First-principles data

According to vdW-DF, AlBN2 in Amm2, orthorhombic has a unit cell volume (Z = 6) of 276.7 Å³.
According to r²SCAN+rVV10, KTa3Si6N12 in P-62m has a volume of the conventional unit cell of 268.2 Å³ and a number of formula units Z of 1.
At the r2SCAN level, YRuRh2Ga4 in R-3m shows a unit cell volume (hexagonal axes, 24 atoms) of 389.8 Å³.
According to RPBE, HfZr3C4 in C2/m, monoclinic has a unit-cell volume of 210.1 Å³ and a number of formula units Z of 2.
According to r2SCAN, B2 PdZn in Pm-3m has a unit cell volume of 27.84 Å³ and a number of formula units Z of 1.
According to PET-OMAD-S (machine-learned potential), AgBSn in P63/mmc, hexagonal has a unit-cell volume (6 atoms) of 105.2 Å³ and a volume per atom of 17.54 Å³.
At the r²SCAN+rVV10 level, Tl(AsF6)F2 in P1, triclinic shows a cell volume (20 atoms) of 320.8 Å³.
According to r2SCAN, KMn2P2 in I4/mmm, tetragonal has a unit cell volume (10 atoms) of 208.8 Å³.
At the LDA level, YSc3In2P2N4 in C2/m shows a unit-cell volume of 350.1 Å³, a number of formula units Z of 2 and a volume per atom of 14.59 Å³.
At the r²SCAN+rVV10 level, MgCdTe2 in Cm, monoclinic shows a unit cell volume of 1088 Å³, a number of formula units Z of 8 and a volume per atom of 34.02 Å³.
According to PET-OMat-S (machine-learned potential), Hg2TeSe in P-4m2, tetragonal has a volume of the conventional unit cell of 135.4 Å³ and a number of formula units Z of 1.
According to r2SCAN, ordered In0.2Ga0.8Sb in I-4m2, tetragonal has a volume of the conventional unit cell (20 atoms) of 601.2 Å³.
At the r2SCAN level, Sc2TaPd9 in P4/mmm shows a conventional cell volume of 186.0 Å³ and a number of formula units Z of 1.
According to r2SCAN, In2GaPBi2 in I-4m2, tetragonal has a unit cell volume (Z = 2) of 381.2 Å³ and a volume per atom of 31.76 Å³.
According to vdW-DF3-opt2, Ca2N2F in C2/c, monoclinic has a unit cell volume of 293.7 Å³ and a number of formula units Z of 4.
At the r2SCAN level, CuZn2AlO4 in I-42m, tetragonal shows a volume of the unit cell of 181.3 Å³ and a number of atoms in the cell of 16.
At the SevenNet-0 (machine-learned potential) level, RuRhAl2 in P4/mmm shows a unit cell volume of 108.6 Å³ and a number of formula units Z of 2.
According to rev-vdW-DF2, Nb2MoTe6 in C2/m, monoclinic has a volume of the unit cell of 476.6 Å³ and a number of formula units Z of 2.
At the r2SCAN level, Fe7Ni3 in C2/m shows a unit cell volume of 230.4 Å³ and a number of formula units Z of 2.
At the PBEsol level, Ni2AuZn in P4/mmm, tetragonal shows a volume of the conventional unit cell of 50.58 Å³ and a number of atoms in the cell of 4.
At the SevenNet-0 (machine-learned potential) level, MnAuAg in I4mm, tetragonal shows a volume of the conventional unit cell (6 atoms) of 101.7 Å³ and a volume per atom of 16.95 Å³.
At the LDA level, ordered GeTe0.5Se0.5 in Pm, monoclinic shows a volume of the conventional unit cell of 94.62 Å³ and a number of atoms in the cell of 4.
At the PET-OMAD-S (machine-learned potential) level, hexagonal NaW3O9 in P6/mmm, hexagonal shows a conventional cell volume (Z = 1) of 180.8 Å³ and a volume per atom of 13.91 Å³.
At the r²SCAN+rVV10 level, LiCuNiF6 in R-3, rhombohedral shows a unit cell volume (hexagonal axes) of 567.0 Å³ and a number of atoms in the cell of 54.